r2SCAN meta-GGA predicts that Cs3SrPu2O9 (Cm) has a net magnetic moment of 0.0 μB per atom.

r2SCAN+U predicts that Ti3VSb2(PO4)6 (R3) has a net magnetic moment of 0.0 μB per atom.

HSE06 hybrid DFT predicts that FeCo3Pd (P1) (P1 order) has a net magnetic moment of 1.8 μB per atom.

r2SCAN meta-GGA predicts that Hf$_{2}$C (No. 164) has a net magnetic moment of 0.0 μB per atom.

r2SCAN+U predicts that Ba$_{16}$MnSc$_{7}$Mo$_{8}$O$_{48}$ (No. 225) has a net magnetic moment of 0.1 μB per atom.

r2SCAN meta-GGA gives C$_{2}$ON$_{2}$ (No. 60) a net magnetic moment of 0.0 μB per atom.

r2SCAN meta-GGA predicts that ordered Hg$_{0.2}$Cd$_{0.8}$Te (No. 160) has a net magnetic moment of 0.0 μB per atom.

DFT (PBEsol) gives Mn$_{2}$FeAs (No. 216) a net magnetic moment of 0.8 μB per atom.

r2SCAN+U+rVV10 gives CrSn$_{2}$F$_{6}$ (No. 2) a net magnetic moment of 0.0 μB per atom.

DFT (PBEsol) predicts that Fe$_{2}$Co$_{2}$Si (No. 166) (same cell size and shape as Fe$_{2}$Co$_{2}$Al) has a net magnetic moment of 1.4 μB per atom.

r2SCAN+rVV10 predicts that Rb$_{2}$VTe$_{3}$ (No. 2) has a net magnetic moment of 0.0 μB per atom.

r2SCAN meta-GGA predicts that La$_{2}$FeCo$_{3}$ (No. 63) has a net magnetic moment of 0.0 μB per atom.

r2SCAN meta-GGA gives YTa$_{2}$N$_{4}$ (No. 63) a net magnetic moment of 0.0 μB per atom.

r2SCANh predicts that KHgP$_{3}$O$_{9}$ (No. 19) has a net magnetic moment of 0.0 μB per atom.

r2SCAN meta-GGA gives W$_{2}$Co$_{3}$Ir$_{3}$ (No. 6) a net magnetic moment of 0.0 μB per atom.

r2SCAN meta-GGA predicts that Sr$_{3}$MoTe$_{5}$ (No. 38) (remark: the magnetic order is undecided) has a net magnetic moment of 0.0 μB per atom.

r2SCAN meta-GGA gives WNiCu$_{2}$ (No. 6) a net magnetic moment of 0.0 μB per atom.

r2SCAN+rVV10 gives Sn5Se7 (C2/m) a net magnetic moment of 0.0 μB per atom.

r2SCANh predicts that Y$_{4}$Ta$_{12}$O$_{35}$S (No. 1) has a net magnetic moment of 0.0 μB per atom.

DFT (PBEsol) gives FeIr$_{2}$Zn (No. 123) a net magnetic moment of 0.0 μB per atom.

r2SCAN meta-GGA predicts that calcite-type aluminium orthoborate has a net magnetic moment of 0.0 μB per atom.

r2SCAN meta-GGA predicts that Zr$_{6}$FeTe$_{2}$ (No. 189) has a net magnetic moment of 0.1 μB per atom.

r2SCAN meta-GGA gives HfTi$_{2}$SnC$_{2}$Sb (No. 10) a net magnetic moment of 0.0 μB per atom.

r2SCAN meta-GGA predicts that Ca$_{3}$La$_{4}$ (No. 139) has a net magnetic moment of 0.0 μB per atom.